formula & space group & method & result \\
\hline
V2Mn4Al3 & P-3m1 & r²SCAN & field gradient Vzz (V) 1.35 ×10²¹ V/m²; field gradient's asymmetry (V) 0.00; quadrupole coupling size (V) 1.69 MHz; highest NQR line (V) 0.363 MHz \\
Ga2HfBr4Cl2 & C2/m & r2SCAN+rVV10 & field gradient Vzz (Cl) 6.97 ×10²¹ V/m²; field gradient's asymmetry (Cl) 0.24; quadrupole coupling size (Cl) 13.8 MHz; highest NQR line (Cl) 6.95 MHz \\